First-principles data

compound & space group & case & theory & remark & formation energy with the Fermi level at midgap [eV] \\
\hline
zinc blende MgSe & - & point defect Al_Mg, growth conditions most conducive to defect formation & r2SCAN+rVV10 with HSE06 band edges & further charges may be stable & -0.32 \\
rock-salt SrS & Fm-3m & Na on Sr's site, in the growth that favours it most & r2SCAN+rVV10 with HSE06 band edges & further charges may be stable & -0.04 \\
Sm(SeO3)Cl & #62 & point defect Hf_Sm, in equilibrium with the host's decomposition products & r2SCAN with HSE06 band edges & further charges may be stable & 1.83 \\
SbSiTe3 & #148 & point defect F_Te, growth conditions most conducive to defect formation & r2SCAN+rVV10 with HSE06 band edges & - & 1.38 \\